Formula & Symmetry & Case & Method & Longest distance from Nb to its first shell of neighbours [Å] & Strain normal to the (010) plane [%] \\
\hline
HfTiNb$_8$ & Cmmm & under biaxial strain of +4.5% in the (010) plane & DFT (PBEsol) & 3.414 & -6.137 \\